Simulation summary

Q: What does r2SCAN meta-GGA give for Ti5ZnIn4 intermetallic in P4/mmm?
A: The product of resistivity and electron mean free path along the least favourable axis is 87.3 ×10⁻¹⁶ Ω m² and the spin polarisation of the current is 0.0 %.

Task: estimate the r2SCAN meta-GGA result for YZn10Al2 intermetallic in Fmmm.
Answer: product of resistivity and electron mean free path along the least favourable axis 19.8 ×10⁻¹⁶ Ω m²

Task: estimate the r2SCAN meta-GGA result for La5Cu2Ga3Al15 intermetallic in I4mm.
Answer: product of resistivity and electron mean free path along the least favourable axis 34.0 ×10⁻¹⁶ Ω m²

Q: What does r2SCAN meta-GGA give for Cr2AsN in Pmmn?
A: The product of resistivity and electron mean free path along the least favourable axis is 112 ×10⁻¹⁶ Ω m².

Task: estimate the r2SCAN meta-GGA result for PdAu3Al in C2/m.
Answer: product of resistivity and electron mean free path along the least favourable axis 16.5 ×10⁻¹⁶ Ω m²

Q: What does r2SCAN meta-GGA give for La2IrIn8 intermetallic in P4/mmm?
A: The product of resistivity and electron mean free path along the least favourable axis is 35.4 ×10⁻¹⁶ Ω m².

Q: What does r2SCAN meta-GGA give for BaPtAgSn2 intermetallic in P4/nmm?
A: The product of resistivity and electron mean free path along the least favourable axis is 25.0 ×10⁻¹⁶ Ω m².

Q: What does r2SCAN meta-GGA give for AlB2-type BaGa2 in P6/mmm?
A: The product of resistivity and electron mean free path along the least favourable axis is 69.3 ×10⁻¹⁶ Ω m².